Simulation summary

With DFT (r2SCAN), we obtain for silica (SiO2) (space group Imma) an electron band mass of 0.64 m_0. Experiment gives SiO2 (amorphous) an electron mass of 0.5 m_e (film, tunnelling effective mass, thermally grown thin oxide, Fowler-Nordheim tunnelling).

With r2SCAN+U, we obtain for Ni2Mn3Ti(PO4)6 (space group P1) a number of electrons in occupied 3d states per Ni atom of 8.2, a centre of gravity of the occupied Ni 3d states with respect to the top of the valence band of -3.61 eV, a number of electrons in occupied 3d states per Mn atom of 4.8, a centre of gravity of the occupied Mn 3d states with respect to the top of the valence band of -4.16 eV, a number of electrons in occupied 3d states per Ti atom of 1.9 and a centre of gravity of the occupied Ti 3d states with respect to the top of the valence band of -4.93 eV.

With r2SCAN+U, we obtain for the (210) surface of cubic potassium manganese fluoride (MnF2 termination above KF, from the bulk band edges) a surface IP of 5.03 eV.

With r2SCAN+U, we obtain for PbCoHBP2O9 (space group P-1) a number of electrons in occupied 6s states per Pb atom of 1.9, a centre of gravity of the occupied Pb 6s states with respect to the top of the valence band of -5.57 eV, a number of electrons in occupied 6p states per Pb atom of 0.8, a centre of gravity of the occupied Pb 6p states with respect to the top of the valence band of -4.03 eV, a number of electrons in occupied 3d states per Co atom of 7.2 and a centre of gravity of the occupied Co 3d states with respect to the top of the valence band of -2.18 eV.

With DFT (r2SCAN), we obtain for GaAuAg2 (space group Pnma) a number of electrons in occupied 4p states per Ga atom of 2.4 and an occupied Ga 4p band center relative to the Fermi level of -3.71 eV.

Calculations on cesium beryllium phosphate (CsBePO4) (space group Pnma) with DFT (r2SCAN) yield an energy spacing of the two uppermost valence bands of 0.00 eV.

With r2SCAN+U, we obtain for Fe5O7 (space group Cm) a NV (300 K) of 7.1e+20 per cm³, a valence-band separation Ev1 − Ev2 within the VBM spin channel of 1.59 eV and an energy offset to the valence-band maximum of the other spin channel of 0.91 eV.

With hybrid DFT (HSE06), we obtain for Sn4Pb (space group P-3m1) (on the lattice of In4Pb) a calculated bandgap energy of 0.00 eV.